Q: What does r2SCAN+U give for Li₂Sr₃Fe₄O₁₁ (space group Cmmm) (remark: the magnetic order is undecided)?
A: The total spin moment per formula unit is 0.00 μB.